Simulation summary

* Ca₂CuS₃ (No. 71): r2SCAN+SOC cell volume V 251.1 Å³, number of atoms in the cell 12, volume per atom 20.93 Å³
* Mg₃CrO₆ (No. 146): DFT-PBEsol unit cell volume (hexagonal axes) 298.5 Å³, number of atoms in the cell 30, volume per atom 9.949 Å³